{"compound": "ordered Hg₀.₂₅Zn₀.₇₅Se", "space_group": "Pmn2₁", "system": "zinc vacancy (V_Zn), 2a site (0, 0.83, 0.49), most favorable growth conditions for the defect", "method": "r²SCAN+rVV10 with HSE06 band edges", "formation energy (E_F = E_g/2) [eV]": 1.04}
{"compound": "Sr4AlNbO8", "space_group": "P21/c", "system": "Al vacancy, in the growth that favours it most", "method": "r²SCAN with HSE06 band edges", "remark": "further charges may be stable", "formation energy (E_F = E_g/2) [eV]": 1.98}
{"compound": "ordered Ga₁.₇₅Al₀.₂₅O₃", "space_group": "P-1", "system": "chromium at the gallium position (Cr_Ga), 2i, frac. coords. 0.09 0.09 0.7, growth conditions minimizing the defect's E_form", "method": "r²SCAN with HSE06 band edges", "formation energy (E_F = E_g/2) [eV]": 0.75}
{"compound": "ZnBeGe₂As₄", "space_group": "I-4", "system": "thulium at the zinc position (Tm_Zn), in the growth limit that most favours this defect", "method": "r²SCAN with HSE06 band edges", "remark": "further charges may be stable", "formation energy (E_F = E_g/2) [eV]": 2.78}
{"compound": "ordered Mg₀.₂₅Hg₀.₇₅Te", "space_group": "P-43m", "system": "aluminum at the magnesium position (Al_Mg), in the growth limit that most favours this defect", "method": "r²SCAN+rVV10 with HSE06 band edges", "formation energy (E_F = E_g/2) [eV]": -0.21}
{"compound": "brannerite-type ZnV2O6", "space_group": "C2/m", "system": "Ni on Zn's site, in the growth that favours it most", "method": "r²SCAN with HSE06 band edges", "formation energy (E_F = E_g/2) [eV]": 0.11}
{"compound": "orthorhombic CaSiN₂", "system": "lanthanum at the calcium position (La_Ca), growth environment most conducive to this defect, lattice site 8c (0.15, 0.23, 0.19)", "method": "r²SCAN with HSE06 band edges", "remark": "further charges may be stable", "formation energy (E_F = E_g/2) [eV]": 0.24}
{"compound": "Cu₄BaS₃", "space_group": "Cmcm", "system": "phosphorus at the sulfur position (P_S), growth environment most conducive to this defect, lattice site 4c (0, 0.94, 0.25)", "method": "r²SCAN with HSE06 band edges", "remark": "The perfect crystal gains by a distortion that a defect or a carrier set off in another calculation, so it is probably unstable at 0 K, and these numbers are for the undistorted form", "formation energy (E_F = E_g/2) [eV]": 0.72}
{"compound": "Tb3CuSnS7", "space_group": "P63", "system": "Tb on Sn's site, in the growth that favours it most", "method": "r²SCAN with HSE06 band edges", "remark": "further charges may be stable", "formation energy (E_F = E_g/2) [eV]": 1.40}
{"compound": "ordered ZnSe₀.₂₅S₀.₇₅", "space_group": "R3m", "system": "aluminum at the zinc position (Al_Zn), 3a site (0, 0, 0), most favorable growth conditions for the defect", "method": "r²SCAN with HSE06 band edges", "formation energy (E_F = E_g/2) [eV]": -0.13}
{"compound": "lakargiite (ZrCaO₃)", "system": "native oxygen interstitial (Oᵢ), in the growth limit that most favours this defect", "method": "r²SCAN with HSE06 band edges", "formation energy (E_F = E_g/2) [eV]": 2.02}
{"compound": "PdF₄", "space_group": "Fdd2", "system": "hydrogen interstitial (Hᵢ), in equilibrium with the host's decomposition products", "method": "r²SCAN with HSE06 band edges", "formation energy (E_F = E_g/2) [eV]": 0.46}
{"compound": "monoclinic Al₂Y₄O₉", "system": "aluminum-on-yttrium antisite defect (Al_Y), at (0.02, 0.1, 0.31), Wyckoff 4e, for the growth condition that minimizes the defect's E_f", "method": "r²SCAN with HSE06 band edges", "remark": "further charges may be stable", "formation energy (E_F = E_g/2) [eV]": 1.98}
{"compound": "Al₂SrGeO₆", "space_group": "C2/c", "system": "magnesium at the aluminum position (Mg_Al), in the growth limit that most favours this defect", "method": "r²SCAN with HSE06 band edges", "formation energy (E_F = E_g/2) [eV]": 1.19}
{"compound": "ZnSb₂O₄", "space_group": "P4₂/mbc", "system": "fluorine at the oxygen position (F_O), 8h site at (0.14, 0.4, 0), under the most favorable growth conditions for the defect", "method": "r²SCAN with HSE06 band edges", "formation energy (E_F = E_g/2) [eV]": -0.16}
{"compound": "α-LaB₃O₆", "system": "fluorine at the oxygen position (F_O), 8f position, fractional coordinates 0.2, 0.42, 0.5, synthesis conditions most favouring the defect", "method": "r²SCAN with HSE06 band edges", "formation energy (E_F = E_g/2) [eV]": 0.69}
{"compound": "Co₅Ta₄As₅", "space_group": "I-4", "system": "carbon at the arsenic position (C_As), at (0.09, 0.21, 0.75), Wyckoff 8g, synthesis conditions most conducive to this defect", "method": "r²SCAN with HSE06 band edges", "formation energy (E_F = E_g/2) [eV]": 4.32}
{"compound": "CaIn2F8", "space_group": "C2/m", "system": "interstitial In, in the growth that favours it most", "method": "r²SCAN with HSE06 band edges", "remark": "further charges may be stable", "formation energy (E_F = E_g/2) [eV]": -2.98}
{"compound": "CdZn4Se4S", "space_group": "Imm2", "system": "Se on S's site, in the growth that favours it most", "method": "r²SCAN with HSE06 band edges", "formation energy (E_F = E_g/2) [eV]": -0.08}
{"compound": "Pt₂Ba₅O₉", "space_group": "P321", "system": "nitrogen at the oxygen position (N_O), 3f (0.15, 0, 0.5), growth limit minimizing the defect's ΔH_f", "method": "r²SCAN with HSE06 band edges", "formation energy (E_F = E_g/2) [eV]": 3.06}
{"compound": "Y₂SrS₄", "space_group": "Cmcm", "system": "hydrogen interstitial (Hᵢ), in the growth limit that most favours this defect", "method": "r²SCAN+rVV10 with HSE06 band edges", "remark": "further charges may be stable", "formation energy (E_F = E_g/2) [eV]": 0.54}
{"compound": "Al₂Sr₃P₄", "space_group": "C2/c", "system": "cobalt at the aluminum position (Co_Al), in the growth limit that most favours this defect", "method": "r²SCAN with HSE06 band edges", "formation energy (E_F = E_g/2) [eV]": 1.00}
{"compound": "ZnSr₂P₂", "space_group": "Ibam", "system": "lithium at the zinc position (Li_Zn), in the growth limit that most favours this defect", "method": "r²SCAN+rVV10 with HSE06 band edges", "formation energy (E_F = E_g/2) [eV]": -0.03}
{"compound": "beta-Ge₃N₄", "space_group": "P6₃/m", "system": "native nitrogen interstitial (Nᵢ), in equilibrium with the host's decomposition products", "method": "r²SCAN with HSE06 band edges", "remark": "further charges may be stable", "formation energy (E_F = E_g/2) [eV]": 5.03}
{"compound": "CdMg₂O₃", "space_group": "P-3m1", "system": "aluminum at the magnesium position (Al_Mg), in the growth limit that most favours this defect", "method": "r²SCAN with HSE06 band edges", "remark": "further charges may be stable", "formation energy (E_F = E_g/2) [eV]": -0.40}
{"compound": "SnHfSi₂O₇", "space_group": "C2", "system": "fluorine at the oxygen position (F_O), growth environment most conducive to this defect, lattice site 4c (0.14, 0.19, 0.26)", "method": "r²SCAN with HSE06 band edges", "formation energy (E_F = E_g/2) [eV]": 1.01}
{"compound": "brannerite-type V₂MgO₆", "system": "magnesium vacancy (Vac_Mg), in the growth limit that most favours this defect", "method": "r²SCAN with HSE06 band edges", "formation energy (E_F = E_g/2) [eV]": 2.55}
{"compound": "LaHPo", "space_group": "P-6m2", "system": "H vacancy, in the growth that favours it most", "method": "r²SCAN with HSE06 band edges", "formation energy (E_F = E_g/2) [eV]": -0.48}
{"compound": "PbFCl-type NdSF", "system": "bromine at the sulfur position (Br_S), in the growth limit that most favours this defect", "method": "r²SCAN with HSE06 band edges", "remark": "further charges may be stable", "formation energy (E_F = E_g/2) [eV]": -1.14}
{"compound": "Cs(NH3)NH2", "space_group": "Pnma", "system": "N vacancy, site 4c at 0.49 0.25 0.74, in equilibrium with the phases into which the crystal would decompose", "method": "r²SCAN with HSE06 band edges", "remark": "further charges may be stable", "formation energy (E_F = E_g/2) [eV]": 0.10}
{"compound": "shandite-type SnInCo₃S₂", "system": "hydrogen interstitial (Hᵢ), in the growth limit that most favours this defect", "method": "r²SCAN with HSE06 band edges", "formation energy (E_F = E_g/2) [eV]": 1.06}
{"compound": "WSeS", "space_group": "P-6m2", "system": "rhenium at the tungsten position (Re_W), 1d (1/3, 2/3, z) with z = 0.5, growth limit where the defect's ΔH_f is lowest", "method": "r²SCAN+rVV10 with HSE06 band edges", "formation energy (E_F = E_g/2) [eV]": 0.32}